Calculated properties

formula; symmetry; system; theory; remark; result
hexagonal In2Ni2Te; P-6m2, no. 187; -; PBEsol+DMFT; -; "largest long-lived d-shell local moment in the paramagnetic state 0.153 Bohr magnetons; maximum equal-time d-shell moment 0.986 Bohr magnetons; mass enhancement factor 1.482"
cubic FeHfInIr; F-43m, no. 216; biaxially strained by -1.2% in the (110) plane; PBEsol+DMFT; -; "largest long-lived d-shell local moment in the paramagnetic state 0.384 Bohr magnetons; maximum equal-time d-shell moment 1.752 Bohr magnetons; mass enhancement factor 1.635"
Li14MnCuO9; P3; -; PBEsol+DMFT; -; "largest long-lived d-shell local moment in the paramagnetic state 4.694 Bohr magnetons; maximum equal-time d-shell moment 4.723 Bohr magnetons"
monoclinic Ag2Cr2S6Sn; C2, no. 5; -; PBEsol+DMFT; -; "largest long-lived d-shell local moment in the paramagnetic state 3.112 Bohr magnetons; maximum equal-time d-shell moment 3.324 Bohr magnetons"
NbAsS; Immm; -1.5% uniaxial strain along [001]; PBEsol+DMFT; -; "largest long-lived d-shell local moment in the paramagnetic state 0.201 Bohr magnetons; maximum equal-time d-shell moment 1.685 Bohr magnetons; mass enhancement factor 1.131"
tetragonal Mn5Nb4Zr(110) surface; P4/mmm, no. 123; 4.3 Å thick; PBEsol+DMFT; -; "largest long-lived d-shell local moment in the paramagnetic state 1.223 Bohr magnetons; maximum equal-time d-shell moment 2.326 Bohr magnetons; mass enhancement factor 1.952"
CaRuFeGe2; I-4m2; -; PBEsol+DMFT; -; "largest long-lived d-shell local moment in the paramagnetic state 1.447 Bohr magnetons; maximum equal-time d-shell moment 2.132 Bohr magnetons; mass enhancement factor 2.618"
hexagonal B6ScV2; P6/mmm, no. 191; neutral vanadium vacancy (Vac_V), 27-atom supercell; PBEsol+DMFT; -; "largest long-lived d-shell local moment in the paramagnetic state 0.116 Bohr magnetons; maximum equal-time d-shell moment 1.776 Bohr magnetons"
orthorhombic CoFe4(010) surface; Fmmm, no. 69; 7.9 Å thick; PBEsol+DMFT; -; "largest long-lived d-shell local moment in the paramagnetic state 2.511 Bohr magnetons; maximum equal-time d-shell moment 2.745 Bohr magnetons"
hexagonal Mo3S6Se2V; P-6m2, no. 187; -; PBEsol+DMFT; -; "largest long-lived d-shell local moment in the paramagnetic state 0.509 Bohr magnetons; maximum equal-time d-shell moment 1.845 Bohr magnetons"
Ti6IrBi; Pm-3; Cu substituting for Ir, 1 in 4; PBEsol+DMFT; -; "largest long-lived d-shell local moment in the paramagnetic state 0.173 Bohr magnetons; maximum equal-time d-shell moment 1.673 Bohr magnetons"
tetragonal As2CoLaPt; I-4m2, no. 119; -; PBEsol+DMFT; -; "largest long-lived d-shell local moment in the paramagnetic state 0.957 Bohr magnetons; maximum equal-time d-shell moment 1.581 Bohr magnetons; mass enhancement factor 2.753"
monoclinic PSe2TiZr; P2/m, no. 10; -; PBEsol+DMFT; -; "largest long-lived d-shell local moment in the paramagnetic state 0.116 Bohr magnetons; maximum equal-time d-shell moment 1.553 Bohr magnetons; mass enhancement factor 1.094"
tetragonal MnRh2Ti; P4/mmm, no. 123; -; PBEsol+DMFT; not the ground state; "largest long-lived d-shell local moment in the paramagnetic state 3.704 Bohr magnetons; maximum equal-time d-shell moment 3.845 Bohr magnetons"
211 MAX phase AlCV2; -; -; PBEsol+DMFT; -; "largest long-lived d-shell local moment in the paramagnetic state 0.123 Bohr magnetons; maximum equal-time d-shell moment 1.790 Bohr magnetons; mass enhancement factor 1.213"
CaRhSiN; P4/nmm; -; PBEsol+DMFT; -; "largest long-lived d-shell local moment in the paramagnetic state 0.027 Bohr magnetons; maximum equal-time d-shell moment 1.061 Bohr magnetons; mass enhancement factor 1.034"